Crystal & Symmetry & System & Method & Remark & Result \\
\hline
cubic Zn₄P₆ON₁₂ & #217 & point defect Oᵢ, in equilibrium with the host's decomposition products & r²SCAN with HSE06 band edges & - & defect formation energy at mid-gap 3.84 eV \\
hexagonal Sn₃In₂Ba & #191 & - & DFT (r2SCAN) & - & ħω_p 6.91 eV; rms Fermi velocity ⟨v_F²⟩^(1/2) 10.9 ×10⁵ m/s; ρ0λ product 12.0 ×10⁻¹⁶ Ω m²; lowest plasma frequency ωp 5.77 eV; ħω_p (max) 8.74 eV; ρλ product along the best axis 8.14 ×10⁻¹⁶ Ω m² \\
hexagonal ZrScN & #187 & - & DFT (r2SCAN) & - & formation enthalpy -1.38 eV per atom \\
orthorhombic Zn₂ScY₃ & #26 & - & DFT (r2SCAN) & - & rigidity modulus 33.9 GPa; Young's modulus of elasticity 85.0 GPa; transverse contraction ratio 0.25; crystal density 5.01 g cm⁻³; bulk modulus −V(∂P/∂V) 57.5 GPa; universal anisotropy index (5G_V/GR + KV/KR − 6) 0.23 \\
MgRhCo2C & P4/mmm & - & DFT (LDA) & - & density of electronic states g(E) within roughly 0.2 eV on either side of the Fermi level 0.815 states/eV per atom; spin polarization near the Fermi level -36.33 %; maximum atom-resolved spin moment 0.411 μ_B \\
Ga₂AsP (110) covered by Ba & - & - & r²SCAN with HSE06 band edges & this method failed a lab check: a barrier's change between two contacts on one III–V crystal; this method failed a lab check: a barrier's change between two nitrides or other such compounds on Si or Ge & electron barrier height 1.40 eV; hole barrier height 0.405 eV \\
orthorhombic PtRhY₂ & #38 & - & DFT (r2SCAN) & - & shortest Rh–Pt bond length 2.81 angstrom; shortest Y–Rh bond length 2.86 angstrom \\
orthorhombic Zn₂Ca₃Ba₂ & #65 & - & DFT (r2SCAN) & - & optical dielectric constant (real part, 633 nm) -7.5; dielectric loss factor ε″ at 633 nm wavelength 7.2 \\
hexagonal Co₁₂Hf₂P₇ & #174 & - & r²SCAN with spin–orbit coupling & - & MCA constant 0.74 MJ/m³; E_MCA 0.36 meV per magnetic atom; magnetocrystalline anisotropy field μ₀H_A 5.2 T; magnetic hardness parameter κ 2.71; upper limit of the energy product 25 kJ/m³; spin contribution to the magnetization 0.35 T \\
CaLaFeWO6 & P1 & - & hybrid DFT (HSE06) & - & calculated band gap 1.40 eV \\
monoclinic Cr₂MnNa₂Se₆ & #12 & - & r²SCAN shifted to the HSE06 gap & - & calculated absorption onset energy minus bandgap 0.40 eV; direct absorption edge (α = 10 μm⁻¹) 1.21 eV; 589 nm absorption coefficient due to k-conserving transitions 21 per μm; ideal solar cell efficiency for a 0.5 μm thick absorber with direct absorption only 4.4 % \\
rhombohedral ordered Ga₁.₅Al₀.₅O₃ & #148 & point defect Mg_Ga, 6c (0, 0, 0.18) & r²SCAN with HSE06 band edges & - & (1-/0) thermodynamic transition level above the valence band edge 1.29 eV; (1-/0) thermodynamic transition level below the conduction band edge 3.98 eV \\
tetragonal cobalt(II) tantalate (CoTa₂O₆) & #136 & - & r²SCAN+U & - & one-dimensional rms displacement of Co atoms at 0 K 0.041 angstrom; one-dimensional rms displacement of Ta atoms at 0 K 0.030 angstrom; one-dimensional rms displacement of O atoms at 0 K 0.054 angstrom \\
hexagonal ordered Hf₀.₅Ti₀.₅P & #187 & - & DFT (r2SCAN) & - & shortest Ti–P bond length 2.45 angstrom; shortest Hf–P bond length 2.55 angstrom \\
InGa2P2As & I-4m2 & - & DFT (LDA) & - & mh* (harmonic average over directions) 0.111 m_0 \\
rhombohedral zirconium(II) bromide (ZrBr₂) & #160 & - & r²SCAN+rVV10 & - & shortest Zr–Br bond length 2.74 angstrom \\